With DFT (r2SCAN), we obtain for Ba₂BiScO₆ (No. 225) an electronic contribution to the dielectric constant of 4.64, a frequency of the lowest-lying optic mode at the zone centre of 35 1/cm and a highest zone-centre vibrational frequency including the LO shift of 713 1/cm. With DFT (r2SCAN), we obtain for KNbB₂O₆ (No. 8) an electronic contribution to the dielectric constant of 3.09, a lowest optic-mode frequency ω_opt,min of 40 1/cm, a highest zone-centre vibrational frequency including the LO shift of 1508 1/cm, a total bandwidth of hyperbolic dispersion of 781 1/cm and an ω_min of the polar optical modes of 40 1/cm. Calculations on Bi2O2S (I4/mmm) with DFT (r2SCAN) yield an electronic contribution to the dielectric constant of 9.74. With DFT (r2SCAN), we obtain for lithium magnesium borate (No. 176) an electronic contribution to the dielectric constant of 2.66, a lowest optic-mode frequency ω_opt,min of 188 1/cm, a highest zone-centre vibrational frequency including the LO shift of 1403 1/cm and a 1/ε_∞ − 1/ε_0 of 0.244.